Calculated properties

Formula; Symmetry; Functional; Result
UPt3Rb2S6; Fmmm; r2SCAN; "cell volume V 2439 Å³; number of atoms in the cell 96"
Sn7C; Amm2; MACE-MPA-0 (machine-learned potential); "unit cell volume 484.6 Å³; number of formula units Z 2"
Ni6Pd2Fe; C2/m; PBEsol; "unit cell volume 207.3 Å³; number of atoms in the cell 18"
Pb3CuCa5; P6_3/mcm; PBEsol; cell volume V (Z = 2) 513.9 Å³
MoYC2; P6_3/mmc; SG4; "cell volume V 97.34 Å³; number of atoms in the cell 8"
ordered Mg0.2Zn0.8S; I-4; r2SCAN+D3(BJ)-ATM; "unit cell volume 398.8 Å³; number of atoms in the cell 20"
ordered Mg0.5Zn0.5Cl2; P2/m; PET-OMAD-S+D3(BJ) (machine-learned potential); "unit cell volume (6 atoms) 122.2 Å³; volume per atom 20.37 Å³"
Pd5SmSi; P4/mmm; r2SCAN; "cell volume V 116.2 Å³; number of atoms in the cell 7"